Hf2S [P63/mmc], at 600 K; r2SCAN (remark: metallic, and in good metals electrons carry most of the heat; by r2SCAN, their part is 17 W/(m K) at 300 K; the lattice part leaves out scattering by electrons, so may be too high); a-axis lattice thermal conductivity: 20 W/m-K; κ_L along b: 20 W/m-K; lattice part of the thermal conductivity along c: 14 W/m-K